Within DFT-r2SCAN, Mg2Pd6B in Fm-3m is found to have a cell volume V of 525.6 Å³ and a number of formula units Z of 4.
lithium monosilicide in Fd-3m was studied in DFT-r2SCAN, where its cell volume V (16 atoms) equals 242.3 Å³ and its volume per atom equals 15.14 Å³.
Ti3W in Immm was studied in TM, where its cell volume V (Z = 2) equals 132.5 Å³.
CaCdC4N4S4 in C2 was studied in PET-MAD-S 1.6 (machine-learned potential), where its cell volume V (28 atoms) equals 554.4 Å³.
Cu(OH)F in Pna21 was studied in PBE0, where its cell volume V (16 atoms) equals 141.1 Å³.
layered LiVO2 was studied in vdW-DF2, where its cell volume V (hexagonal axes) equals 112.0 Å³ and its number of atoms in the cell equals 12.
Within DFT (LDA), ScRh3Ge2 in Imma is found to have a cell volume V of 375.8 Å³ and a number of formula units Z of 4.
Within DFT-r2SCAN, BaTl6 in R-3m is found to have a cell volume V (hexagonal axes, Z = 3) of 681.5 Å³ and a volume per atom of 32.45 Å³.
Within revPBE+D3, tetragonal Mo5Si3 in I4/mcm is found to have a cell volume V of 439.0 Å³ and a number of formula units Z of 4.
Within PBE+D3, wurtzite GaSb in P63mc is found to have a cell volume V of 119.5 Å³ and a number of atoms in the cell of 4.
Within rev-vdW-DF2, InSb2Te2Se2 in P2/m is found to have a cell volume V (14 atoms) of 409.4 Å³.
AgNb6Se8 in P-3 was studied in DFT-r2SCAN, where its cell volume V (15 atoms) equals 303.8 Å³.